DFT results

compound  symmetry  functional  remark  result
ZrRh2Li  P4/mmm  TM  -  unit cell volume (4 atoms) 59.36 Å³
Zr$_2$Pt$_2$GaSb  #122  DFT-r2SCAN  -  unit cell volume (24 atoms) 497.5 Å³
V4O2HF7  P1  HISS  -  unit cell volume (14 atoms) 161.9 Å³; volume per atom 11.57 Å³
Pb$_4$Zr$_3$O$_{10}$  #139  MACE-MPA-0 (machine-learned potential)  -  unit cell volume 524.7 Å³; number of formula units Z 2
Li$_7$Sb  #187  OFR2  -  unit cell volume (8 atoms) 147.4 Å³
LaCdPb  #186  PET-MAD-S 1.6 (machine-learned potential)  -  unit cell volume 170.9 Å³; number of atoms in the cell 6; volume per atom 28.49 Å³
HfSiC2  P-4m2  DFT-PBEsol  -  unit cell volume (Z = 1) 52.01 Å³
MnP-type vanadium arsenide  -  DFT-PBE  -  unit cell volume 122.9 Å³; number of formula units Z 4; volume per atom 15.37 Å³
Na$_4$GeCS$_6$  #8  PET-MAD-S 1.6 (machine-learned potential)  -  unit cell volume 550.1 Å³; number of formula units Z 2
Ba$_{13}$Sr$_3$  #38  DFT-r2SCAN  -  unit cell volume 2081 Å³; number of formula units Z 2; volume per atom 65.03 Å³
HfCrCN  #156  DFT-PBEsol  not the ground state  unit cell volume (4 atoms) 42.29 Å³
Al2 Ga1 In1 N4  Cm  PET-MAD-S 1.6 (machine-learned potential)  -  unit cell volume 189.3 Å³; number of formula units Z 2